{"formula": "C13H18BrNO2", "sg": "P-1", "xc": "r2SCAN+rVV10 shifted to the HSE06 gap", "direct absorption edge (α = 1 μm⁻¹) [eV]": 3.96, "calculated onset energy in excess of the band gap Eg [eV]": 0.13, "direct absorption edge (α = 10 μm⁻¹) [eV]": 4.06, "α at 589 nm (direct transitions only) [per μm]": 0.00, "ideal solar cell efficiency for a 0.5 μm thick absorber with direct absorption only [%]": 0.0}